We ran r2SCAN+rVV10 on Zr$_2$SnC MAX phase (P6$_3$/mmc) and found that its V/N is 18 Å^3/atom.
When rhombohedral Sn$_3$Ge$_2$SiN$_8$ (R3m) (+0.5% [1$\bar{1}$00] uniaxial strain) is calculated with hybrid DFT (HSE06), the V/N is 11 Å^3/atom.
We ran DFT (r2SCAN) on MnPd6In (I4mm) and found that its V/N is 15 Å^3/atom.
We ran r2SCAN+rVV10 on rhombohedral Bi$_{10}$Te$_3$ (R$\bar{3}$m) and found that its V/N is 35 Å^3/atom.